Simulation summary

r2SCAN with HSE06 band edges predicts that a Sc_i center in Sc2Se3 [C2/m] (at the chemical potential limit most favorable to the defect) (remark: further charges may be stable) has a formation energy with Fermi level at valence band top (charge +3) of -3.49 eV, a formation energy with Fermi level at valence band top (charge +2) of -2.20 eV, a formation energy with Fermi level at valence band top (charge +1) of -0.85 eV and a formation energy with Fermi level at valence band top (charge 0) of 0.54 eV.
r2SCAN predicts that CuAuGe [P4/nmm] has a quadrupole coupling size (Ge) of 21.1 MHz and a highest NQR line (Ge) of 3.51 MHz.
HISS predicts that Y5SiSe5 (100) [C2/m] (12.1 Å thick film) (remark: doubtful) has a work function of 3.17 eV.
r2SCAN+rVV10 predicts that monolayer MoSe2 on Mg(10-10) has a unrelaxed work of separation of 0.552 J/m², a spacing of 2.567 Å and a work function of the contact of 3.756 eV.